Simulation summary

[r²SCAN+U] MgMn₂Fe₂P₄O₁₆ (Pm): energy above the hull (EAH) = 72 meV/atom, electronic density of states at the Fermi level N(E_F) = 0.21 per eV per atom, bare Sommerfeld coefficient = 12.8 mJ/(mol K²), theoretical density = 3.52 g/cm^3
[a learned potential, harmonic, at constant volume, without any electrons' part, on a structure that the potential relaxed and DFT didn't] strontium tantalum gallium silicate (Sr₃Ga₃TaSi₂O₁₄) (P321): harmonic heat capacity at 298 K by a learned potential = 412 J/(mol K)